formula; symmetry; theory; ⟨V_Bader⟩(Cu) [Å^3]; ⟨V_Bader⟩(Rh) [Å^3]; ⟨V_Bader⟩(Se) [Å^3]; ⟨V_Bader⟩(S) [Å^3]
Cu₂RhSeS₂; C2/m; r²SCAN; 13.2; 14.5; 20.4; 23.2